Simulation summary

A carbon-for-oxygen substitution in Na3AgO2 (Ibam, No. 72) was studied in r²SCAN with HSE06 band edges, where its no. of unpaired electrons for defect charge +1 equals 1, its no. of unpaired electrons for defect charge 0 equals 2 and its no. of unpaired electrons for defect charge -1 equals 1. In4PAsSb2 (R3m, No. 160) was studied in GAM, where its heat of formation equals -0.03 eV/atom. Within r2SCAN, Ta2WBe2 (P4/mbm, No. 127) is found to have a number of interstitial electrons per formula unit of 0.81. Zr4Ru5Al (P4/mmm, No. 123) was studied in r2SCAN, where its cell volume per atom equals 16.6 Å³/atom.